First-principles data

Formula	Symmetry	Functional	Result
AlMg2	Cmcm	r2SCAN	Bader volume averaged over Mg sites 10.7 Å3; Bader volume averaged over Al sites 32.7 Å3
Br6CuRa2	P21/c	r2SCAN+U+rVV10	Bader volume averaged over Ra sites 30.7 Å3; Bader volume averaged over Cu sites 12.3 Å3; Bader volume averaged over Br sites 37.2 Å3
Hf3Ir4Mg	R-3m	r2SCAN	Bader volume averaged over Mg sites 5.2 Å3; Bader volume averaged over Hf sites 12.0 Å3; Bader volume averaged over Ir sites 23.6 Å3
F6SnZr	P2/c	r2SCAN+rVV10	Bader volume averaged over Zr sites 9.4 Å3; Bader volume averaged over Sn sites 19.2 Å3; Bader volume averaged over F sites 13.1 Å3